Simulation summary

According to DFT (r2SCAN), amorphous cobalt-molybdenum-yttrium alloy (76 at.% Co, 12 at.% Mo and 12 at.% Y) (remark: a learned potential made the glass) has a mass density (ρ) of 8.151 g/cm³, an average coordination number of 12.2, an average bond length d<sub>avg</sub> of 2.672 Å and a ΔE<sub>f</sub> of 0.128 eV per atom.

At the DFT (r2SCAN) level, Ag3V4S8 in Cm shows a calculated density of 4.65 g/cm³, an energy above the lowest-energy combination of other phases of 5 meV/atom and a crystal binding energy relative to isolated atoms of 4.26 eV per atom.

According to DFT (r2SCAN), NiCoSi<sub>2</sub> in Pmn2<sub>1</sub>, no. 31 (2/2 superlattice) has a calculated density of 6.188 g/cm³, an average nearest-neighbor distance of 2.259 Å, an a-axis lattice constant of 3.075 Å, a unit-cell parameter b of 10.46 Å, a lattice parameter c of 5.800 Å and a mean nearest-neighbour (NN) distance of nickel for a coordination number of 10 of 2.488 Å.

According to r²SCAN+rVV10, a-Hf<sub>24.9</sub>Sr<sub>8.6</sub>Sc<sub>5.5</sub>O<sub>50.1</sub>N<sub>11</sub> (remark: a learned potential made the glass) has a mass density (ρ) of 7.53 g/cm³.

At the r²SCAN+rVV10 level, Ga<sub>3</sub>CuBa<sub>4</sub> in Pmm2, no. 25 shows a calculated density of 5.19 g/cm³, an energy above the lowest-energy combination of other phases of 43 meV/atom, a crystal binding energy relative to isolated atoms of 3.11 eV per atom and a total DOS at the Fermi energy of 0.88 per eV per atom.

When ReAgO4 (I41/a) is measured, the density is 7.05 g/cm³ (298 K). According to DFT (PBEsol), ReAgO<sub>4</sub> in I-4, no. 82 has a calculated density of 3.330 g/cm³, an average nearest-neighbor distance of 1.829 Å, an a-axis lattice constant of 6.233 Å, a lattice parameter c of 9.192 Å and an average Ag-site bond length (4 nearest neighbors) of 2.225 Å.

Experiment gives Y2Se3 (Fddd) a density of 5.13 g/cm³. According to DFT (r2SCAN), Y<sub>2</sub>Se<sub>3</sub> in C2/m, no. 12 has a calculated density of 4.76 g/cm³, an energy above the lowest-energy combination of other phases of -90 meV/atom and a crystal binding energy relative to isolated atoms of 5.36 eV per atom.

According to r²SCAN+rVV10, SnZnAg<sub>2</sub>Te<sub>3</sub>S in Cm, no. 8 has a calculated density of 5.82 g/cm³, an energy above the lowest-energy combination of other phases of 100 meV/atom, a crystal binding energy relative to isolated atoms of 3.02 eV per atom and a total DOS at the Fermi energy of 0.01 per eV per atom.

In the lab, CaGe2O5 (phase not stated) shows a density of 4.86 g/cm³. According to DFT (r2SCAN), triclinic CaGe<sub>2</sub>O<sub>5</sub> has a calculated density of 4.85 g/cm³, an energy above the lowest-energy combination of other phases of -11 meV/atom and a crystal binding energy relative to isolated atoms of 5.29 eV per atom.

At the DFT (r2SCAN) level, In<sub>2</sub>Co<sub>2</sub>Si<sub>3</sub> in P3m1, no. 156 shows a calculated density of 6.34 g/cm³, an energy above the lowest-energy combination of other phases of 53 meV/atom, a crystal binding energy relative to isolated atoms of 4.29 eV per atom and a total DOS at the Fermi energy of 0.26 per eV per atom.

According to DFT (r2SCAN), MgPt<sub>2</sub>O<sub>6</sub>H<sub>2</sub> in P6<sub>3</sub>/m, no. 176 has a calculated density of 4.79 g/cm³, an energy above the lowest-energy combination of other phases of 74 meV/atom and a crystal binding energy relative to isolated atoms of 4.31 eV per atom.

According to r²SCAN+rVV10, amorphous In54Sn31Zr15 oxide (remark: a learned potential made the glass) has a mass density (ρ) of 6.54 g/cm³.